Calculated properties

| crystal | symmetry | theory | remark | net magnetic moment [μB per formula unit] |
|---|---|---|---|---|
| cubic Ru₃HgC | Pm3̄m | r²SCAN | doubtful; another spin order may be lower | 2.20 |
| tetragonal Zr₄Co₃NiSi₄ | I4̄2m | r²SCAN | another spin order may be lower | 3.00 |
| tetragonal KAg₄Br₅ | I4̄ | r²SCAN | - | 0.00 |
| trigonal GeSb₄Se₇ | P3̄m1 | r2SCAN+rVV10 | - | 0.00 |
| FeO | Immm | r2SCAN+U | the magnetic order is undecided | 0.00 |
| Ti5O7N2 | C2/m | HSE06 | - | 0.00 |
| orthorhombic Sr₂LaCu₂GaO₇ | Ima2 | r²SCAN | - | 0.00 |
| monoclinic Hf₄ON | P2₁/c | r²SCAN | - | 0.00 |
| Rb2CoI4 | P21/m | PBE | - | 0.00 |
| trigonal Cs₄IrPtF₁₂ | P3̄m1 | PW91 | another spin order may be lower | 0.99 |
| monoclinic Th₂PbC₂ | C2/c | r²SCAN | - | 0.00 |
| orthorhombic KFeO₂ | Pbca | r²SCAN | in its own antiferromagnetic order | 0.00 |
| monoclinic Sb₂(TeO₃)₃ | P2₁/c | HSE06 | - | 0.00 |
| hexagonal Na₁₁Zn₄As₃ | P6̄m2 | PBE | - | 0.00 |
| Tl3TaSe2S2 | Fmm2 | HSE06+D3 | - | 0.00 |
| trigonal MgAl₂H₈ | P3̄m1 | r²SCAN | - | 0.00 |
| hexagonal ZrBeSi | P6₃/mmc | r²SCAN | - | 0.00 |
| monoclinic Cs₂SiSe₄ | C2/m | PBE | - | 0.00 |
| monoclinic Zr₃SnO₈ | P2 | r²SCAN | - | 0.00 |
| tetragonal AuTl₂ | I4/mcm | r²SCAN | - | 0.00 |
| tetragonal Sr₂MnMoO₆ | I4/m | PBEsol | doubtful; other calculations of this phase find no net moment | 1.80 |
| cubic FeAl | Pm3̄m | PBEsol | other calculations of this phase find no net moment | 0.72 |
| PtAlNbO6 | Pbcn | r²SCAN | - | 0.00 |
| Ce2MnScS6 | R3 | r²SCAN | - | 6.0 |